Computed values

Calculations on Ba2MnTe3 (Pnma) with r²SCAN+rVV10 yield a magnetic moment per formula unit of 0.00 μB.